We ran DFT-r2SCAN on Li3GaAs2 in I-42d and found that its magnetic moment per formula unit is 0.00 μB.

We ran r2SCAN+rVV10 on Ag3TaTe4 in P-43m and found that its magnetic moment per formula unit is 0.00 μB.

We ran DFT-r2SCAN on monoclinic K<sub>2</sub>RhH<sub>2</sub>F<sub>8</sub> in P2<sub>1</sub>/c and found that its magnetic moment per formula unit is 1.00 μB.

We ran DFT-r2SCAN on MgZn2-type W<sub>2</sub>Ni<sub>3</sub>Si (remark: the magnetic order is undecided) and found that its magnetic moment per formula unit is 1.55 μB.

We ran r2SCAN+rVV10 on trigonal SbAsTe<sub>3</sub> in P31c and found that its magnetic moment per formula unit is 0.00 μB.

We ran r2SCAN+U on monoclinic Fe<sub>3</sub>(PO<sub>4</sub>)<sub>4</sub> in P2<sub>1</sub>/c and found that its magnetic moment per formula unit is 12.00 μB.

When millerite (NiS) in R3m is calculated with HSEsol, the magnetic moment per formula unit is 0.0 μB.

We ran DFT-HSE06 on cubic Hf<sub>3</sub>VN<sub>4</sub> in Pm-3m (remark: not the ground state) and found that its magnetic moment per formula unit is 2.24 μB.

We ran DFT-PBE on trigonal Cs3Bi2Cl9 in P-3m1 and found that its magnetic moment per formula unit is 0.00 μB.

When CCePRu₂ in Cmcm, no. 63 is calculated with DFT-r2SCAN (remark: the magnetic order is undecided), the magnetic moment per formula unit is 0.00 μB.

We ran r2SCAN+rVV10 on hexagonal CoRhBi in P6<sub>3</sub>/mmc and found that its magnetic moment per formula unit is 0.00 μB.

We ran DFT-PBEsol on rhombohedral ScBiMn<sub>2</sub>O<sub>6</sub> in R3 and found that its magnetic moment per formula unit is 8.0 μB.